Crystal  Space group  Case  Theory  Result
antiperovskite CdCNi₃  -  -  revPBE  density of states within about 0.2 eV of the Fermi energy 0.882 states/eV per atom
ordered W₀.₈Mo₀.₂N  Amm2  -  DFT (PBE)  density of states within about 0.2 eV of the Fermi energy 0.534 states/eV per atom
Br2 Fe1  -  2D form, 2L, parallel, top-layer Br over bottom-layer Fe  rev-vdW-DF2  density of states within about 0.2 eV of the Fermi energy 0.951 states/eV per atom; DOS spin polarization near EF -100 %; largest local spin magnetic moment μ_spin 3.452 μ_B
Si3 W2  I4/mmm  -  LAK  density of states within about 0.2 eV of the Fermi energy 0.513 states/eV per atom
Na1 Se6 Ti3  P3̄m1  -  LDA (VWN)  density of states within about 0.2 eV of the Fermi energy 0.449 states/eV per atom
B1 LaP  -  pressurized to 8 GPa  DFT-LDA  density of states within about 0.2 eV of the Fermi energy 0.153 states/eV per atom; mean Fermi speed 3.765 10⁵ m/s; Hill-averaged shear modulus GH 51.73 GPa; VRH-averaged elastic modulus E 134.4 GPa; elastic constant C11 264.1 GPa; elastic constant C12 35.59 GPa
La1 Pd2  P6/mmm  lattice fixed to that of LaCu₂  PW91  density of states within about 0.2 eV of the Fermi energy 0.683 states/eV per atom; mean Fermi speed 3.852 10⁵ m/s
Ta2GaC MAX phase  P63/mmc  -  DFT (PBE)  density of states within about 0.2 eV of the Fermi energy 0.396 states/eV per atom